{"formula": "tetragonal CrTiMg₂O₆", "sg": "P4/mmm", "xc": "DFT (PBE)", "unit cell volume (Z = 1) [Å³]": 108.1}
{"formula": "tetragonal MgLiP", "sg": "P4/nmm", "xc": "PET-OMat-S (machine-learned potential)", "cell volume V (6 atoms) [Å³]": 95.95, "volume per atom [Å³]": 15.99}
{"formula": "tetragonal Li₂AgNaRb₄Te₄", "sg": "I4̄2m", "xc": "PET-OMat-S (machine-learned potential)", "unit cell volume [Å³]": 830.8, "number of atoms in the cell": 24}
{"formula": "monoclinic PbCa₂SrTe₄", "sg": "P2/m", "xc": "DFT (PBEsol)", "cell volume V [Å³]": 264.7, "number of formula units Z": 1}
{"formula": "cubic AlRu₃", "sg": "Fm3̄m", "xc": "MACE-MPA-0 (machine-learned potential)", "unit cell volume (Z = 4) [Å³]": 222.8}
{"formula": "WMoS4", "sg": "R3m", "xc": "GFN1-xTB (tight binding)", "remark": "doubtful: it relaxed to a cell whose proportions differ from the given one's by over 8%", "cell volume (hexagonal axes) [Å³]": 308.7, "number of atoms in the cell": 18, "volume per atom [Å³]": 17.15}
{"formula": "triclinic AlMnBa₂N₃", "sg": "P1̄", "xc": "r2SCAN meta-GGA", "cell volume V [Å³]": 235.8, "number of formula units Z": 2}
{"formula": "tetragonal BeZn₂CdTe₄", "sg": "I4̄2m", "xc": "r²SCAN+rVV10", "conventional cell volume (Z = 2) [Å³]": 446.9}